DFT results

Task: estimate the rev-vdW-DF2 result for Sn₁₅GeH₆₄ [P1].
Answer: volume of the unit cell 1266 Å³ and number of formula units Z 1

Task: estimate the r2SCAN+rVV10 result for HgTaO3 [P-31m].
Answer: conventional cell volume (Z = 2) 180.8 Å³

Q: What does r2SCAN+rVV10 give for NiFe2TiO6 [R-3]?
A: The unit cell volume (hexagonal axes) is 595.2 Å³ and the number of atoms in the cell is 60.

Task: estimate the DFT (r2SCAN) result for Cs₃Li₃P₂ [R3̄m].
Answer: unit cell volume (hexagonal axes) 772.8 Å³ and number of formula units Z 3